Crystal; Symmetry; Case; Method; Remark; Result; measured
Nb2 O8 Ti1 Zn1; P2, no. 3; -; r2SCAN+rVV10; -; "elastic shear modulus 69 GPa; modulus of elasticity 185 GPa"; -
YS2 (yttrium disulfide); C2/m, no. 12; -; DFT (r2SCAN); -; "average phonon frequency of the Y atoms 149 cm-1; average phonon frequency of the S atoms 244 cm-1"; -
Ba2 Cl2 La2 O1 S3; Pm, no. 6; -; B3LYP; -; calculated band gap 3.62 eV; -
InxAl1−xN (x = 0.125)/AlN heterojunction, strained to In0.125Al0.875N (0001); -; -; HSE06+SOC; this method failed a lab check: barrier for holes; valence band lineup (In0.125Al0.875N measured from AlN) 0.071 eV; -
Rb1 Se2 Sm1; R-3m, no. 166; p-type transport; hybrid DFT (HSE06); -; "maximum S²σ/τ at 300 K 10 ×10¹⁰ W/(m K² s); maximum S²σ/τ at 600 K 23 ×10¹⁰ W/(m K² s); maximum S²σ/τ at 900 K 40 ×10¹⁰ W/(m K² s)"; -
Li3La8Mn2Sb3O24; P-1; -; r2SCAN+U; the magnetic order is undecided; "largest atom-resolved magnetic moment 4.21 Bohr magnetons; μ_0M 0.05 T; magnetic energy difference ΔE = E_other − E_FM (lowest-energy other order) 0.0 meV per magnetic atom"; -
SiO2 (silicon(IV) oxide); C2221, no. 20; self-localized hole; DFT (r2SCAN); -; "polaron binding energy 0.66 eV; level energy relative to the VBM (E − E_VBM) 2.00 eV; strain energy of the distorted lattice 1.34 eV"; -
Ca1 Cl6 Mo1 Tl1; P-31c, no. 163; -; r2SCAN+SOC; -; "orbital moment μ_L of Mo for spins parallel to the c axis -0.058 Bohr magnetons; Mo orbital moment for magnetization along [1 −1 0] -0.059 Bohr magnetons"; -
NaAg3VSe4; P-43m; -; r2SCAN+SOC; -; "silver orbital moment m_orb for S ∥ a 0.002 Bohr magnetons; vanadium orbital moment m_orb for S ∥ a -0.028 Bohr magnetons"; -
As1 P3 Si2 Zn2; C2, no. 5; antisite As on the P sublattice, 4c site (0.25, 0.76, 0.27), most favorable growth conditions for this defect; r2SCAN with HSE06 band edges; -; charge-state 0 formation energy (E_F at the VB maximum) 0.04 eV; -
Mn1 Ru2 Ti1; Fm-3m, no. 225; -; DFT (r2SCAN); -; "dip position in the reflection spectrum 670 nm; reflectance at the dip minimum 54 %"; -
Cs1 La1 Te2(10-14); R-3m, no. 166; -; band alignment in G0W0 (on r2SCAN's bands); -; "IP (G0W0, most stable surface) 5.36 eV; E_vac − E_CBM (G_0W_0) 2.69 eV"; -
Ag2 F7 Zn2; Fd-3m, no. 227; -; DFT (r2SCAN); -; "silver 4d density of states at the Fermi energy per eV per silver atom 0.89; zinc 3d density of states at the Fermi energy per eV per zinc atom 0.011; fluorine 2p density of states at the Fermi energy per eV per fluorine atom 0.11"; -
Al1 K1 Se2; I4/mcm, no. 140; +2.4% equibiaxial strain in (001); revTPSS; -; cell volume per atom 27.3 Å^3/atom; -
Al1 Ni6 Sc12; Im-3, no. 204; -; DFT (r2SCAN); -; "Drude plasma frequency 1.68 eV; v_F,rms 1.54 ×10⁵ m/s; electrical resistivity times electron MFP 30.1 ×10⁻¹⁶ Ω m²; spin polarization P of the electric current -3 %"; -
Co1 Ga2 Ti6; P-62m, no. 189; -; DFT (r2SCAN); -; heat of formation -0.38 eV per atom; -
SbO2 (antimony dioxide); Cc, no. 9; -; G0W0 with spin-orbit coupling; -; calculated band gap 4.08 eV; SbO2 (phase not stated): optical gap 2.95 eV (UV spectroscopy)
Cu1 O1 Se1 Sr1; P63mc, no. 186; -; r2SCAN+SOC; -; spin magnetization 0.08 T; -
Cd3 Mg2 S4 Te1(0 0 1); I-4m2, no. 119; a half layer of Te termination above Cd, from the bulk band edges; hybrid DFT (HSE06); -; surface ionization energy 6.62 eV; -
Co1 La1; R-3m, no. 166; -; r2SCAN+rVV10; -; "number of electrons in occupied 5d states per La atom 2.3; La 5d-band center vs. E_F (occupied states) -1.65 eV; number of electrons in occupied 4f states per La atom 0.1; La 4f-band center vs. E_F (occupied states) -1.47 eV; number of electrons in occupied 3d states per Co atom 7.7; Co 3d-band center vs. E_F (occupied states) -2.51 eV"; -
In2Te3 (indium sesquitelluride); P-3m1, no. 164; -; r2SCAN+rVV10; -; "electric field gradient V_zz at In 4.73 ×10²¹ V/m²; indium electric field gradient (EFG) asymmetry parameter 0.00; absolute value of eQV_zz/h at the indium nucleus 88.3 MHz; highest nuclear quadrupole resonance frequency of indium 14.7 MHz"; -
GeNTe; Cm; -; r2SCAN+SOC; -; "spin splitting of the valence band 0.00 meV; valence-band spin-splitting strength α_v 0.07 eV Å; spin splitting Δ_CB 3 meV"; -
Ag1 Nb1 Rb2 S4; Fddd, no. 70; -; r2SCAN+rVV10; -; "average on-site harmonic force constant for rubidium 26 N/m; average on-site harmonic force constant for silver 69 N/m; average on-site harmonic force constant for niobium 414 N/m; average on-site harmonic force constant for sulfur 128 N/m"; -
Po2 S1 Sb2; R-3m, no. 166; -; r2SCAN+D4; -; cell volume per atom 31.4 Å^3/atom; -
SnGe3Si2N8; R3m; -; PET-OMat-S (machine-learned potential); -; cell volume per atom 10.2 Å^3/atom; -
Cd1 In2 O6 Si1; R3, no. 146; ordered, space group R3, 65% unlike pairs; DFT (PBEsol); -; cell volume per atom 11.1 Å^3/atom; -
CdZn4S5; P3m1; Zn vacancy, site 1b at 1/3 2/3 0.1; r2SCAN with HSE06 band edges; further charges may be stable; "(−2/−1) CTL above the VBM 0.97 eV; (−2/−1) CTL below the CBM 1.59 eV"; -
Al1 Cs1 P2 S5 Se2; C2, no. 5; -; r2SCAN+rVV10; -; "DOS effective mass m_d* of the conduction band 2.0 m_e; electron effective density of states (Nc) at 300 K 7.2e+19 cm⁻³; energy separation to the next conduction band 0.37 eV; effective mass of a hole (m*_h) 2.4 m_e; hole DOS mass m_dh 3.2 m_e; VB effective density of states at 300 K 1.4e+20 cm⁻³"; -
Hf1 Se6 Ti1 Zr1; P312, no. 149; pressurized to 1 GPa; r2SCAN+D3(BJ); -; minimum optical phonon frequency ω_min at the Γ point (imaginary modes negative) 61.99 cm-1; -
Ba1 Sn1 Sr1; Pnma, no. 62; -; HSE06+SOC; -; "σ_c/τ (undoped, 300 K) 0.0022 ×10¹⁸ per Ω m s; σ_c/τ (undoped, 600 K) 0.17 ×10¹⁸ per Ω m s; σ_c/τ (undoped, 900 K) 0.90 ×10¹⁸ per Ω m s"; -
Ba1 Br2 O2 Sr1 Zn1; Cm, no. 8; -; hybrid DFT (HSE06); doubtful: it includes the strain energy of another functional's geometry; energy relative to the composition-weighted average of Ba2ZnO2Br2 and Sr2ZnO2Br2 in their C2/m forms 5.687 meV atom⁻¹; -
K3 Ni2 O6 Sb1; C2/m, no. 12; -; r2SCAN+U; -; "electron effective mass at 4° from the normal to the ab plane 0.50 m_e; electron effective mass perpendicular to that direction 0.40 m_e"; -